First-principles data

According to DFT-r2SCAN, HfRhCuZn (I4̄m2) has an electric field gradient Vzz at Cu of -1.02 ×10²¹ V/m², an asymmetry parameter of the electric field gradient at Cu of 0.00, a magnitude of the Cu quadrupole coupling constant of 5.42 MHz, a highest nuclear quadrupole resonance frequency of copper of 2.71 MHz, an electric field gradient Vzz at Zn of 0.12 ×10²¹ V/m² and an asymmetry parameter of the electric field gradient at Zn of 0.00.